Calculated properties

## tetragonal Ni6Fe6Th (space group P4/nmm)
DFT (r2SCAN) results
magnetic moment per formula unit: 19.83 μB

## Y7Ga16Bi (space group P6/mmm)
DFT (r2SCAN) results
total spin moment per formula unit: 0.00 μB

## cubic WMn2Si (space group Fm-3m)
DFT-PBE results
total spin moment: 0.00 μB per formula unit

## tetragonal Rh3Mn2Cd (space group P4/mmm)
DFT (r2SCAN) results
remark: another spin order may be lower
magnetic moment per formula unit: 8.35 μB

## melilite-type CoCa2Si2O7
r2SCAN+U results
total spin moment: 0.00 μB/formula unit

## HfTaTi2O8 (space group Cmmm)
TPSS results
remark: another spin order may be lower
net magnetic moment: 1.01 μB/formula unit

## triclinic CuBiLiO3 (space group P-1)
DFT (r2SCAN) results
magnetic moment: 0.00 μB/formula unit

## cubic sodium hexafluorophosphate (NaPF6) (space group Fm-3m)
PBE0 results
total magnetic moment per formula unit: 0.00 μB

## rhombohedral HfCd2PbO6 (space group R3)
DFT (r2SCAN) results
total magnetic moment: 0.00 μB per formula unit

## triclinic ZrSc2CoO6 (space group P-1)
r2SCAN+U results
total spin moment per formula unit: 0.00 μB

## Mn3Ge (space group P63/mmc)
DFT-PBEsol results
total spin moment: 4.43 μB/formula unit

## orthorhombic Ba2As (space group Pnma)
r2SCAN+rVV10 results
magnetic moment: 0.97 μB per formula unit

## trigonal CuMgNaF6 (space group P312)
hybrid DFT (HSE06) results
remark: other calculations of this phase find no net moment
net moment: 2.00 μB/formula unit

## monoclinic Mn2CdCuO6 (space group C2/m)
r2SCAN+U results
magnetic moment per formula unit: 0.00 μB

## orthorhombic Ni5ZrO10B2 (space group Pmc21)
hybrid DFT (HSE06) results
remark: the magnetic order is undecided
magnetic moment: 2.00 μB per formula unit

## BaMnWSiO6 (space group F-43m)
DFT-PBEsol results
remark: another spin order may be lower
total magnetic moment per formula unit: 3.83 μB